DFT results

We ran GGA-PBEsol on Ca₂MgCo₂ (Immm, no. 71) and found that its enthalpy of formation is 0.2 eV per atom.
When Ag₈Sn₂Sb (C2/m, no. 12) is calculated with MS0 (remark: doubtful: it includes the strain energy of another functional's geometry), the enthalpy of formation is 0.0 eV per atom.
We ran HSE06+D3(BJ) on C₁₂Br₈N₄S₂ (C2/m, no. 12) (remark: doubtful: it includes the strain energy of another functional's geometry) and found that its enthalpy of formation is 0.4 eV per atom.
We ran r²SCAN on Ti₅Sn₂As₂ (Cmce, no. 64) and found that its enthalpy of formation is -0.7 eV per atom.
We ran r²SCAN+rVV10 on Cs2LiYbI6 (Fm-3m) and found that its enthalpy of formation is -1.6 eV per atom.
We ran r²SCAN on LiInSe₂ (Pna2₁, no. 33) and found that its enthalpy of formation is -1.1 eV per atom.
We ran MACE-MPA-0 (machine-learned potential) on LiLu2NbO6 (R3) and found that its enthalpy of formation is -3.2 eV per atom.
We ran r²SCAN on Mo₂Co₅Rh (Amm2, no. 38) and found that its enthalpy of formation is 0.1 eV per atom.